{"compound": "(NO)(SO3Cl)", "space_group": "P2_1/c", "method": "r2SCAN+rVV10", "energy above hull (E_hull) [meV/atom]": 33, "cohesive energy Ec [eV atom⁻¹]": 3.67, "theoretical density [g/cm^3]": 2.28}
{"compound": "Mg2Pd3F15", "space_group": "P-1", "method": "r²SCAN", "theoretical density [g/cm^3]": 4.46, "decomposition energy (negative if stable) [meV/atom]": 2, "cohesive energy Ec [eV atom⁻¹]": 3.63}
{"compound": "LaPtI", "space_group": "P-3m1", "system": "ε_biax = +2.25% in the (0001) plane, all other strains zero", "method": "rVV10", "lowest Γ-point phonon frequency excluding acoustic modes (imaginary reported as negative) [cm-1]": 39.60}
{"compound": "CdInSbTe", "space_group": "R3m", "system": "indium vacancy", "method": "r2SCAN+rVV10 with HSE06 band edges", "(3-/2-) thermodynamic transition level above the valence band edge [eV]": 0.65, "(3-/2-) thermodynamic transition level below the conduction band edge [eV]": 0.16}
{"compound": "vanadium ferrite (Fe2VO4)", "space_group": "C2/m", "method": "HSE06", "calculated lowest direct bandgap [eV]": 2.31}
{"compound": "Ba13Sn8Si6As22", "space_group": "I-42m", "method": "r2SCAN+rVV10", "electric field gradient Vzz at Sn [×10²¹ V/m²]": -15.2, "EFG asymmetry parameter η at the Sn site": 0.27}
{"compound": "platinum silicide (PtSi)", "space_group": "P6_3/mmc", "method": "r²SCAN", "(ρλ)_max (worst transport axis) [×10⁻¹⁶ Ω m²]": 13.5}
{"compound": "K3OsO4(OH)2", "space_group": "P21/m", "method": "r²SCAN", "electron effective mass [m_0]": 24.00}
{"compound": "AgInTeS", "space_group": "Cc", "system": "self-trapped hole", "method": "r2SCAN+rVV10", "remark": "no self-trapped carrier was found", "stabilisation energy of the self-trapped state [eV]": 0.00}
{"compound": "W6MoCr", "space_group": "Cmmm", "method": "r²SCAN", "C44 [GPa]": 170, "C55 [GPa]": 136, "C66 [GPa]": 139}
{"compound": "Ag2SbSe3", "space_group": "Cmc21", "method": "r2SCAN+rVV10", "DOS at EF [per eV per atom]": 0.63}
{"compound": "Sr2PtAu3Zn4", "space_group": "P-4m2", "method": "r²SCAN", "DOS at EF [per eV per atom]": 0.41}
{"compound": "LiBeN", "space_group": "P2_1/c", "method": "r²SCAN", "Froehlich coupling parameter of the electron polaron": 1.23, "conduction-band polaron binding energy [meV]": 118, "electron polaron mass [m_0]": 0.73, "Fröhlich coupling constant α for holes": 2.58, "E_bind of the hole polaron [meV]": 252, "hole polaron effective mass [m_0]": 4.3}
{"compound": "TiZrIn", "space_group": "P6_3/mmc", "method": "PBEsol", "lowest Γ-point phonon frequency excluding acoustic modes (imaginary reported as negative) [cm-1]": 69.92, "basal-plane ρe-ph at room temperature [micro-ohm cm]": 89.67, "c-axis ρe-ph at room temperature [micro-ohm cm]": 29.68, "dimensionless electron–phonon coupling λel-ph": 0.622, "electron MFP at room temperature [nm]": 2.314}
{"compound": "SiSe2", "space_group": "I-42d", "system": "at 6 GPa", "method": "TASK", "harmonic average of the effective mass of holes over crystal directions [m_0]": 0.471}
{"compound": "Nd2MoO4(SeO3)2", "space_group": "P-1", "system": "temp. 600 K", "method": "r²SCAN", "frequency at which the normalised accumulated lattice thermal conductivity for 100 nm crystallites reaches 50% [cm-1]": 51, "frequency at which the normalised accumulated lattice thermal conductivity for 100 nm crystallites reaches 90% [cm-1]": 221}
{"compound": "K2TiTe2S", "space_group": "C2/c", "method": "r2SCAN+rVV10", "S quadrupolar coupling magnitude [MHz]": 3.04, "position of the highest-frequency peak in the sulfur NQR spectrum [MHz]": 1.62}
{"compound": "C54-TiSi2(010)//Si(001) interface, S on Si site", "system": "2D concentration of 1.35×10¹⁴ atoms per cm²", "method": "HSE06", "remark": "the contact is strongly strained; an idealized interface; the same calculation in r2SCAN failed its lab check", "ΔE vs. main interface site (Si site, Si interior) [eV]": 2.77, "ΔE (substituting for Si in Si atomic layer 3, relative to the main interface site) [eV]": 0.45, "E(Si site, 1st atomic layer of Si) − E(main interface site) [eV]": 0.00, "relative energy of a dopant substituting for Si in the 2nd atomic layer of C54 TiSi2 (main interface site = 0) [eV]": 0.09, "relative substitution energy, Si site, C54-TiSi2 bulk, vs. main interface site [eV]": 0.90}
{"compound": "Ba2ZnBi2", "space_group": "Ibam", "system": "holes", "method": "r2SCAN with spin–orbit coupling", "remark": "The undoped crystal's own electrons and holes change the coefficient by 10 μV/K or more up to 10²⁰ per cm³ at 300 K, up to 10²⁰ at 600 K and up to 10²⁰ at 900 K, and the second set's often at heavier doping and lower temperature too. Those values hang on the overlap, and on giving electrons and holes the same relaxation time. r2SCAN can close a real gap. HSE06 gives these bands no gap", "S (900 K, doping 1e+18 cm⁻³) [uV/K]": 18, "S (900 K, doping 1e+19 cm⁻³) [uV/K]": 21, "S (900 K, doping 1e+20 cm⁻³) [uV/K]": 51, "S (900 K, doping 1e+21 cm⁻³) [uV/K]": 57}
{"compound": "La4SnTe2S", "space_group": "Imma", "method": "r2SCAN+rVV10", "unscreened free-electron (Drude) plasma energy [eV]": 2.90, "smallest eigenvalue of the unscreened plasma frequency tensor [eV]": 2.73, "lowest-energy plasmon [eV]": 13.26, "αs (opaque sample) [%]": 63, "fraction of daylight transmitted by a 10-nm-thick film [%]": 48, "spectral width of the indefinite-permittivity range [eV]": 0.00}
{"compound": "cadmium telluride (CdTe)", "method": "HSE06+D3", "calculated lowest direct bandgap [eV]": 1.69, "calculated SOC-corrected band gap [eV]": 1.39, "theoretical density [g/cm^3]": 5.96, "decomposition energy (negative if stable) [meV/atom]": -250, "lab value": "band gap 1.5 eV (zinc blende), band gap 1.5 eV (sphalerite, at Γ), density 5.86 g/cm³ (cubic)"}
{"compound": "KFe(CO3)(PO4)", "space_group": "P21", "method": "r2SCAN+U shifted to the HSE06 gap", "calculated onset energy in excess of the band gap Eg [eV]": 0.06, "photon energy hν at the 10 per micron onset of direct absorption [eV]": 2.03, "ideal solar cell efficiency for a 0.5 μm thick absorber with direct absorption only [%]": 31.3}
{"compound": "double perovskite Cs2NaYBr6", "system": "holes", "method": "HSE06 with spin–orbit coupling", "S (300 K, doping 1e+18 cm⁻³) [uV/K]": 645, "S (300 K, doping 1e+19 cm⁻³) [uV/K]": 448, "S (300 K, doping 1e+20 cm⁻³) [uV/K]": 259, "S (300 K, doping 1e+21 cm⁻³) [uV/K]": 108}
{"compound": "germanium ditelluride (GeTe2)", "space_group": "I-42d", "method": "Boltzmann equation in r2SCAN", "off-diagonal share of the lattice thermal conductivity at room temperature from r2SCAN Boltzmann transport [%]": 3.00, "ratio of largest to smallest principal lattice thermal conductivity at room temperature from the phonon Boltzmann equation at the r²SCAN level": 1.49, "κ_lat along the lowest-conductivity axis (T = 300 K, BTE, r²SCAN) [W/mK]": 1.27, "mean phonon Γ/ω (r2SCAN, 300 K) [%]": 1.4, "r2SCAN direction-averaged lattice thermal conductivity κL at room temperature [W/mK]": 1.48}
{"compound": "NiO2", "space_group": "R-3m", "system": "electrons", "method": "r2SCAN+U with spin–orbit coupling", "peak thermoelectric power factor per relaxation time at room temperature [×10¹⁰ W/(m K² s)]": 24, "peak thermoelectric power factor per relaxation time at 600 K [×10¹⁰ W/(m K² s)]": 62, "peak thermoelectric power factor per relaxation time at 900 K [×10¹⁰ W/(m K² s)]": 92}
{"compound": "Si3C", "space_group": "Pmn2_1", "system": "(100)-plane biaxial strain: -1.5%", "method": "GFN1-xTB (tight binding)", "atomic volume [A^3/atom]": 15.8}
{"compound": "Zr3Ti2TaN6", "space_group": "C2/m", "method": "r²SCAN", "enthalpy of formation [eV atom⁻¹]": -1.77}
{"compound": "SrSb3O6", "space_group": "R-3", "method": "PBEsol", "enthalpy of formation [eV atom⁻¹]": -1.57}
{"compound": "Y5MgS6", "space_group": "C2/m", "method": "r²SCAN", "avg. Bader charge (Y) [e]": 1.72, "avg. Bader charge (Mg) [e]": 1.72, "avg. Bader charge (S) [e]": -1.72}
{"compound": "AgV3O8", "space_group": "P21/m", "system": "holes", "method": "HSE06 with spin–orbit coupling", "remark": "The holes are so heavy that they may hop rather than move in bands, which the calculation assumes", "S (600 K, doping 1e+18 cm⁻³) [uV/K]": 804, "S (600 K, doping 1e+19 cm⁻³) [uV/K]": 606, "S (600 K, doping 1e+20 cm⁻³) [uV/K]": 407, "S (600 K, doping 1e+21 cm⁻³) [uV/K]": 206}
{"compound": "IrPd4Pt4", "space_group": "I4/mmm", "method": "r²SCAN", "ε″ (interband, 3 eV)": 12, "ε″ (interband, 5 eV)": 4.5}
{"compound": "La3TaO7", "space_group": "Cmmm", "method": "r²SCAN", "energy above hull (E_hull) [meV/atom]": 25, "cohesive energy Ec [eV atom⁻¹]": 7.23, "theoretical density [g/cm^3]": 6.97, "ΔHf (incl. SOC) [eV atom⁻¹]": -3.621}